DFT results

At the r2SCAN level, monoclinic MnCu2Au2 in C2/m shows a mean Bader charge (Mn) of 0.94 e, a mean Bader charge (Cu) of 0.14 e and a mean Bader charge (Au) of -0.61 e.

At the r2SCAN level, Rb4Sr3UO8 in R-3m shows a mean Bader charge (Rb) of 0.81 e, a mean Bader charge (Sr) of 1.55 e, a mean Bader charge (U) of 2.89 e and a mean Bader charge (O) of -1.35 e.

At the r2SCAN+U level, orthorhombic K2UBr5 in Pnma shows a mean Bader charge (K) of 0.86 e, a mean Bader charge (U) of 2.03 e and a mean Bader charge (Br) of -0.75 e.

At the r2SCAN+U level, rhombohedral CsUF6 in R-3 shows a mean Bader charge (Cs) of 0.96 e, a mean Bader charge (U) of 3.15 e and a mean Bader charge (F) of -0.68 e.